Simulation summary

Within r²SCAN+rVV10, trigonal SnRh2Fe3 in P-3m1 is found to have a heat of formation of -0.2 eV/atom.
Within r²SCAN+U, orthorhombic Cr2O3F in Cmcm is found to have a heat of formation of -2.3 eV/atom.
trigonal Al3NP2 in P3m1 was studied in PBEsol+D3(BJ) (remark: doubtful: it includes the strain energy of another functional's geometry), where its heat of formation equals -0.5 eV/atom.
monoclinic Cr2AsP3 in Pm was studied in r²SCAN, where its heat of formation equals -0.4 eV/atom.
Within GGA-PBE, CeRhZn in Pnma is found to have a heat of formation of -0.7 eV/atom.
Within r²SCAN, rhombohedral TaFeMn2O6 in R-3 is found to have a heat of formation of -2.3 eV/atom.
cubic PdIrLu2 in Fm-3m was studied in r²SCAN, where its heat of formation equals -1.0 eV/atom.
Measurements on Ag2O (Pn-3m) find a formation enthalpy of -31.1 kJ/mol, or -0.107 eV/atom (298.15 K). monoclinic Ag2O in C2/m (no spin) was studied in GGA-PBE, where its heat of formation equals 0.0 eV/atom.
Within GGA-PBEsol, tetragonal Ti2PbSrO6 in P4mm (remark: doubtful: it includes the strain energy of another functional's geometry) is found to have a heat of formation of -2.8 eV/atom.
Within r²SCAN, cubic SnGaNb6 in Pm-3 is found to have a heat of formation of -0.2 eV/atom.
Within SevenNet-l3i5 (machine-learned potential), orthorhombic Sn2HfGeO8 in Imm2 is found to have a heat of formation of -2.1 eV/atom.
Within r²SCAN, tetragonal Ti5SiBi2 in I4/mcm is found to have a heat of formation of -0.4 eV/atom.
Within PET-MAD-S 1.6 (machine-learned potential), trigonal WHfSi in P3m1 is found to have a heat of formation of 0.0 eV/atom.
trigonal TiSiC2 in P3m1 was studied in GGA-PBE (remark: doubtful: it includes the strain energy of another functional's geometry), where its heat of formation equals -0.1 eV/atom.
Within r²SCAN, monoclinic NiFeAs4 in P2/m is found to have a heat of formation of -0.2 eV/atom.
Within r²SCAN+rVV10, BaCa2Cl6 in C2/c is found to have a heat of formation of -2.8 eV/atom.
orthorhombic PdCs7P in Cmcm was studied in r²SCAN, where its heat of formation equals -0.1 eV/atom.
Within r²SCAN, tetragonal ZnBaSi in I41md is found to have a heat of formation of -0.4 eV/atom.
CsFe2P2 in I4/mmm was studied in r²SCAN+rVV10, where its heat of formation equals -0.5 eV/atom.
Within r²SCAN+rVV10, orthorhombic AuCs3O2 in Ibam is found to have a heat of formation of -1.1 eV/atom.
Within r²SCAN+rVV10, rhombohedral Ba3N2H4 in R-3m is found to have a heat of formation of -0.7 eV/atom.
Within r²SCAN, monoclinic CrCuSrF7 in C2/c is found to have a heat of formation of -3.0 eV/atom.
trigonal Pb2TlNaF6 in P3m1 was studied in r²SCAN, where its heat of formation equals -2.4 eV/atom.
Within r²SCAN+rVV10, Nd3AgSiSe7 in P63 is found to have a heat of formation of -1.6 eV/atom.